First-principles data

DFT-r2SCAN run on Al8 Co1 Ta2 in #123 finished: root-mean-square Fermi speed ⟨v_F²⟩^(1/2) = 5.37 10⁵ m/s, ωp (E ∥ a) = 5.20 eV, ωp (E ∥ b) = 5.20 eV, Drude plasma frequency for E ∥ c = 3.75 eV
DFT-r2SCAN run on β1-PdZn finished: root-mean-square Fermi speed ⟨v_F²⟩^(1/2) = 12.05 10⁵ m/s, ωp (E ∥ a) = 6.36 eV, ωp (E ∥ b) = 6.36 eV, Drude plasma frequency for E ∥ c = 9.26 eV
DFT-r2SCAN run on Nb4AlC3 MAX phase finished: root-mean-square Fermi speed ⟨v_F²⟩^(1/2) = 4.11 10⁵ m/s, ωp (E ∥ a) = 3.42 eV, ωp (E ∥ b) = 3.42 eV, Drude plasma frequency for E ∥ c = 2.28 eV
DFT-r2SCAN run on B4 Y1 in #127 finished: root-mean-square Fermi speed ⟨v_F²⟩^(1/2) = 6.63 10⁵ m/s, ωp (E ∥ a) = 2.92 eV, ωp (E ∥ b) = 2.92 eV, Drude plasma frequency for E ∥ c = 4.04 eV
DFT-r2SCAN run on Nb1 W3 in #223 finished: root-mean-square Fermi speed ⟨v_F²⟩^(1/2) = 3.85 10⁵ m/s
DFT-r2SCAN run on Au5 Sb2 in #166 finished: root-mean-square Fermi speed ⟨v_F²⟩^(1/2) = 10.22 10⁵ m/s, ωp (E ∥ a) = 7.31 eV, ωp (E ∥ b) = 7.31 eV, Drude plasma frequency for E ∥ c = 6.10 eV
DFT-r2SCAN run on Al3 Hf2 Ta2 in #191 finished: root-mean-square Fermi speed ⟨v_F²⟩^(1/2) = 3.87 10⁵ m/s, ωp (E ∥ a) = 3.54 eV, ωp (E ∥ b) = 3.54 eV, Drude plasma frequency for E ∥ c = 2.70 eV
DFT-r2SCAN run on Cl1 Sc1 in #166 finished: root-mean-square Fermi speed ⟨v_F²⟩^(1/2) = 1.40 10⁵ m/s, ωp (E ∥ a) = 1.47 eV, ωp (E ∥ b) = 1.47 eV, Drude plasma frequency for E ∥ c = 0.44 eV
DFT-r2SCAN run on PdAu3H in P3m1 finished: root-mean-square Fermi speed ⟨v_F²⟩^(1/2) = 12.07 10⁵ m/s, ωp (E ∥ a) = 8.28 eV, ωp (E ∥ b) = 8.28 eV, Drude plasma frequency for E ∥ c = 7.10 eV
DFT-r2SCAN run on Cu2 Li1 Sb1 in #139 finished: root-mean-square Fermi speed ⟨v_F²⟩^(1/2) = 7.87 10⁵ m/s, ωp (E ∥ a) = 3.33 eV, ωp (E ∥ b) = 3.33 eV, Drude plasma frequency for E ∥ c = 3.67 eV
DFT-r2SCAN run on Ge2 Pd5 Sn1 in #140 finished: root-mean-square Fermi speed ⟨v_F²⟩^(1/2) = 6.25 10⁵ m/s, ωp (E ∥ a) = 3.72 eV, ωp (E ∥ b) = 3.72 eV, Drude plasma frequency for E ∥ c = 4.88 eV
DFT-r2SCAN run on Hf2 Mg1 N3 in #71 finished: root-mean-square Fermi speed ⟨v_F²⟩^(1/2) = 8.36 10⁵ m/s, ωp (E ∥ a) = 5.92 eV, ωp (E ∥ b) = 4.58 eV, Drude plasma frequency for E ∥ c = 5.41 eV